First-principles data

Ba4OZn [#63] was studied in r²SCAN, where its total spin moment equals 0.00 μB per formula unit.

GaGeO3 [#162] was studied in r²SCANh, where its net magnetic moment equals 0.00 μB/formula unit.

B2Y5 [#65] was studied in r²SCAN (remark: the magnetic order is undecided), where its net magnetic moment equals 2.77 μB per formula unit.

CoMoW2 [#166] was studied in r²SCAN (remark: another spin order may be lower), where its magnetic moment per formula unit equals 1.55 μB.

CsH5O12P3Re [#2] was studied in r²SCAN, where its magnetic moment per formula unit equals 0.00 μB.

Mn5Si [#65] was studied in GGA-PBEsol, where its magnetic moment equals 3.06 μB/formula unit.

BCo [#63] was studied in r²SCAN (remark: the magnetic order is undecided), where its magnetic moment equals 0.00 μB/formula unit.

AuCu2In3Y3 [#189] was studied in r²SCAN, where its net magnetic moment equals 0.00 μB/formula unit.